DFT results

When Hf2ZrCr3N6 (space group P-62m) is calculated with r2SCAN, the unit cell volume (Z = 1) is 120.5 Å³ and the volume per atom is 10.04 Å³.